{"formula": "Mg3Ag2Al4", "sg": "C2/m, no. 12", "xc": "r²SCAN", "formation energy [eV per atom]": 0.00}
{"formula": "Sb10Se3", "sg": "R-3m, no. 166", "xc": "r²SCAN+rVV10", "formation energy [eV per atom]": -0.09}
{"formula": "InSe (indium(II) selenide)", "sg": "Pnnm, no. 58", "experiment": "InSe (phase not stated): formation enthalpy = -118 kJ/mol, or -0.6115 eV/atom (298.15 K)", "xc": "r²SCAN+D4", "formation energy [eV per atom]": -0.65}
{"formula": "Ag3Te6BrCl2", "sg": "P1", "xc": "PBEsol", "formation energy [eV per atom]": -0.19}
{"formula": "Ag12Zn2Ga5", "sg": "C2/m, no. 12", "xc": "r²SCAN", "formation energy [eV per atom]": 0.04}
{"formula": "U2SbTe", "sg": "P4/mmm", "xc": "r²SCAN", "formation energy [eV per atom]": -0.85}
{"formula": "HfZr2Al", "sg": "P4/mmm", "xc": "MS2", "remark": "doubtful: it includes the strain energy of another functional's geometry", "formation energy [eV per atom]": -0.28}
{"formula": "NaMgAs", "sg": "P-6m2, no. 187", "xc": "r²SCAN", "formation energy [eV per atom]": -0.58}
{"formula": "Sc5Si2S3", "sg": "C2/m, no. 12", "xc": "r²SCAN", "formation energy [eV per atom]": -1.60}
{"formula": "HfNbS2Te2", "sg": "P3m1, no. 156", "xc": "HSE06", "remark": "doubtful: it includes the strain energy of another functional's geometry", "formation energy [eV per atom]": -1.03}
{"formula": "InAlPAs", "sg": "Cm, no. 8", "xc": "PBEsol", "formation energy [eV per atom]": -0.34}
{"formula": "LiVO3", "sg": "Cc", "xc": "r²SCAN", "formation energy [eV per atom]": -2.51}
{"formula": "Pb4SSeTe2", "sg": "R-3m, no. 166", "xc": "LDA", "formation energy [eV per atom]": -0.45}
{"formula": "TbIG (TbIG)", "xc": "optB88-vdW", "formation energy [eV per atom]": -2.43}
{"formula": "WMoSeS3", "sg": "P-6m2, no. 187", "xc": "r²SCAN+rVV10", "formation energy [eV per atom]": -0.89}
{"formula": "MgAgSn", "sg": "P63/mmc, no. 194", "xc": "PBEsol", "formation energy [eV per atom]": -0.11}
{"formula": "Y2ZnSi2", "sg": "Immm, no. 71", "xc": "PBEsol", "formation energy [eV per atom]": -0.70}
{"formula": "Rb2Li2ThO4", "sg": "C2/m, no. 12", "xc": "r²SCAN", "formation energy [eV per atom]": -2.48}
{"formula": "MgZnTe2", "sg": "P3m1, no. 156", "xc": "HSE06", "formation energy [eV per atom]": -0.81}
{"formula": "ScHf3Ni2", "sg": "Pmc21, no. 26", "xc": "r²SCAN", "formation energy [eV per atom]": -0.35}
{"formula": "CoRh2Zn", "sg": "P4/mmm", "xc": "r²SCAN", "formation energy [eV per atom]": -0.22}
{"formula": "BaNa4Y4", "sg": "I4/mmm", "xc": "r²SCAN", "formation energy [eV per atom]": 0.38}
{"formula": "TiNiGeSi", "sg": "Pmn21, no. 31", "xc": "RPA@r²SCAN", "formation energy [eV per atom]": -0.33}
{"formula": "Ba4Ag", "sg": "Fdd2, no. 43", "xc": "r²SCAN", "formation energy [eV per atom]": -0.10}